Simulation summary

- α-Ti in P6$_{3}$/mmc: WC volume of the unit cell (2 atoms) 33.50 Å³
- orthorhombic perovskite YScO$_{3}$: DFT-r2SCAN volume of the unit cell (20 atoms) 245.0 Å³
- VAsO2 in C2/m: r²SCAN+U volume of the unit cell 98.40 Å³, number of atoms in the cell 8
- tetragonal La$_{3}$Ce$_{4}$Th$_{4}$ in I4/mmm: DFT-r2SCAN volume of the unit cell (Z = 2) 681.3 Å³
- tetragonal Ga$_{2}$SiSe in I$\bar{4}$2d: DFT-r2SCAN volume of the unit cell (Z = 4) 370.4 Å³
- Mn2Fe4PdNi5 in Pmm2: DFT-r2SCAN (remark: doubtful: it relaxed to a cell whose proportions differ from the given one's by over 8%) volume of the unit cell (12 atoms) 144.5 Å³
- triclinic Ge$_{2}$BiSbTe$_{5}$ in P1: DFT-PBEsol volume of the unit cell 553.4 Å³, number of formula units Z 2, volume per atom 30.74 Å³
- rhombohedral Pb$_{3}$AsPO$_{8}$ in R3m: PET-OMat-S (machine-learned potential) volume of the unit cell (hexagonal axes, 39 atoms) 572.5 Å³
- dimorphite (As$_{4}$S$_{3}$) in Pnma: rev-vdW-DF2 volume of the unit cell 718.8 Å³, number of atoms in the cell 28
- cubic B$_{4}$N$_{3}$P in P$\bar{4}$3m: PET-OMAD-S (machine-learned potential) volume of the unit cell (8 atoms) 58.51 Å³
- orthorhombic Li$_{3}$Sb in Immm: PET-OMAD-S+D3(BJ) (machine-learned potential) volume of the unit cell (Z = 2) 125.3 Å³, volume per atom 15.67 Å³
- Cd5S3SeTe in Imm2: DFT (LDA) volume of the unit cell (20 atoms) 527.8 Å³, volume per atom 26.39 Å³
- monoclinic HfZr$_{3}$I$_{4}$F$_{12}$ in C2/m: DFT-r2SCAN volume of the unit cell (80 atoms) 1728 Å³
- CsRbK2S2 in P4mm: WC volume of the unit cell (6 atoms) 202.5 Å³, volume per atom 33.76 Å³
- alpha-Sn in Fd$\bar{3}$m: DFT (LDA) volume of the unit cell 263.7 Å³, number of atoms in the cell 8
- K2SnHfSe4 in P2/m: PET-MAD-S 1.6 (machine-learned potential) volume of the unit cell (8 atoms) 224.6 Å³
- tetragonal BaIn in I4/mmm: DFT-r2SCAN volume of the unit cell 600.3 Å³, number of formula units Z 8
- tetragonal Cs$_{2}$SeF$_{2}$Cl$_{4}$ in I4/mmm: DFT (LDA) volume of the unit cell 453.7 Å³, number of atoms in the cell 18, volume per atom 25.21 Å³
- orthorhombic Ba$_{2}$Pt$_{3}$Ga in Pmm2: BEEF-vdW volume of the unit cell 163.2 Å³, number of formula units Z 1
- Ca2YInS4 in Cmmm: HSEsol volume of the unit cell (Z = 2) 380.8 Å³, volume per atom 23.80 Å³
- Mg3BN3 in P63/mmc: PBE0 volume of the unit cell (14 atoms) 173.2 Å³
- B2 AlCo: PET-OMAD-S (machine-learned potential) volume of the unit cell (2 atoms) 22.48 Å³
- orthorhombic Li$_{2}$CoS$_{2}$ in Fdd2: DFT-r2SCAN volume of the unit cell (40 atoms) 681.6 Å³
- monoclinic SiHBr in P2$_{1}$/m: rev-vdW-DF2 volume of the unit cell 136.7 Å³, number of formula units Z 2
- orthorhombic Fr$_{2}$P$_{3}$ in Fmmm: DFT-PBEsol volume of the unit cell 1441 Å³, number of formula units Z 8, volume per atom 36.02 Å³
- orthorhombic CdZn$_{3}$Se$_{3}$Te in Imm2: PET-MAD-S 1.6+D3(BJ) (machine-learned potential) volume of the unit cell (32 atoms) 805.0 Å³
- trigonal ScTiHfN in P$\bar{3}$m1: DFT-r2SCAN volume of the unit cell (8 atoms) 128.3 Å³
- CdZnAl3GaO8 in P-1: DFT-PBE volume of the unit cell 148.6 Å³, number of atoms in the cell 14
- cubic ScIrCuAl in F$\bar{4}$3m: DFT-r2SCAN volume of the unit cell (Z = 4) 238.7 Å³
- orthorhombic SrCu$_{3}$InSe$_{4}$ in Ama2: DFT-PBEsol volume of the unit cell 804.7 Å³, number of formula units Z 4
- In2Al2NAs3 in Pmm2: DFT-PBEsol volume of the unit cell 172.3 Å³, number of formula units Z 1, volume per atom 21.53 Å³
- trigonal Ge$_{3}$S$_{5}$Te in P3m1: r²SCAN+rVV10 volume of the unit cell 188.3 Å³, number of formula units Z 1